Computed values

La₂MnZrS₆ in P2₁/c | r2SCAN | minimum manganese–sulfur bond distance d_min: 2.51 Å | minimum zirconium–sulfur bond distance d_min: 2.54 Å | minimum lanthanum–sulfur bond distance d_min: 2.87 Å
PbO in Pmn21 | r2SCAN+rVV10 | a-axis length: 3.494 Å | lattice constant b: 6.045 Å | length of lattice vector c: 3.545 Å | crystal density: 9.901 g/cc | average nearest-neighbour interatomic distance: 2.225 Å [measured: PbO (phase not stated): density 9.53 g/cm³ (specific gravity; yellow lead oxide, sold as litharge)]
V₄Ir₅Ga in P4/mmm | r2SCAN | G-modulus: 132 GPa | Young's modulus: 340 GPa | Poisson ratio (ν): 0.29 | crystal density: 14.9 g/cc | B: 268 GPa | universal elastic anisotropy index: 0.53
Ni₂RhSn in C2/m | r2SCAN | average QTAIM atomic volume of Ni: 11.7 Å³ | average QTAIM atomic volume of Rh: 16.0 Å³ | average QTAIM atomic volume of Sn: 14.9 Å³
Zr₃RhPtAuZn₃ in P-6 | r2SCAN (remark: metallic, and in good metals electrons carry most of the heat) | Pugh's ratio B/G: 2.70 | longitudinal wave velocity: 4.67 km s⁻¹ | vt: 2.32 km s⁻¹ | Debye-averaged speed of sound: 2.61 km s⁻¹ | θ_Debye: 300 K | theoretical minimum κL: 0.77 W/m-K
K₂AgSb₃O₉ in Pn-3, V_O center, 12f site, fractional coordinates 0.61, 0.25, 0.25 | r2SCAN with HSE06 band edges (remark: further charges may be stable) | zero-phonon energy for hole capture at a centre of charge +1: 1.49 eV | Franck–Condon shift for hole capture at charge +1: 1.19 eV | mean phonon energy ħω for hole capture at q = +1: 43 meV | lower-bound estimate of the Huang–Rhys parameter S for hole trapping in charge state +1: 27.6 | classical barrier ΔEb for non-radiative hole capture in the +1 charge state: 0.02 eV
amorphous Al-N (50 at.% N, balance Al), Naᵢ center, avg. over sites | r2SCAN (remark: the same calculation in HSE06 failed its lab check in oxides; a learned potential made the glass) | charge-state transition level (+1/0) referenced to the VBM: 2.41 eV
Na2NiAlF7 in Imma | r2SCAN+U | calculated Eg (direct): 5.36 eV
InAl2P3 in Cc | r2SCAN | stiffness coefficient c46: -13.6 GPa
BaTiNiAs₂, (100) film, t ≈ 12 Å, outermost Ti atoms replaced with Zr | PBEsol | mean density of states in a window of roughly ±0.2 eV centred on EF: 0.406 states/eV per atom | spin polarization near the Fermi level: 22.66 % | maximum site-projected spin moment: 0.190 μ_B
Al₂Si₂O₇ in C2/m | HSE06 | calculated Eg: 7.35 eV
K₂MnBr₂F₂ in I4/mmm | r2SCAN+U | mean Bader effective charge QB of K: 0.85 e | mean Bader effective charge QB of Mn: 1.54 e | mean Bader effective charge QB of Br: -0.76 e | mean Bader effective charge QB of F: -0.86 e
orthorhombic KCdF₃ in Pnma, holes | HSE06 with spin–orbit coupling | Seebeck coefficient at 900 K and a carrier concentration of 1e+18 cm⁻³: 800 μV K⁻¹ | Seebeck coefficient at 900 K and a carrier concentration of 1e+19 cm⁻³: 602 μV K⁻¹ | Seebeck coefficient at 900 K and a carrier concentration of 1e+20 cm⁻³: 403 μV K⁻¹ | Seebeck coefficient at 900 K and a carrier concentration of 1e+21 cm⁻³: 204 μV K⁻¹
saltonseaite (K₃NaMnCl₆) | r2SCAN+U+rVV10 | Cl-site Vzz: 4.28 ×10²¹ V/m² | EFG asymmetry parameter η at the Cl site: 0.25 | absolute value of the nuclear quadrupole coupling constant of chlorine: 8.45 MHz | max. NQR freq. (Cl): 4.27 MHz
I8BrCl3 in P1 | HSE06+D3(BJ) | atomic volume: 38.3 Å³/atom
Li₂Sr₃Mg₂Bi₄ in P-3m1 | r2SCAN+rVV10 | calculated spin-orbit-corrected direct band-gap energy: 0.58 eV